According to r²SCAN, Ba4LaPt3O12 in #12 has a states at the Fermi level per eV per atom of its element (Ba 5d) of 0.061, a states at the Fermi level per eV per atom of its element (La 5d) of 0.031, a states at the Fermi level per eV per atom of its element (La 4f) of 0.038, a states at the Fermi level per eV per atom of its element (Pt 5d) of 1.08 and a states at the Fermi level per eV per atom of its element (O 2p) of 0.38.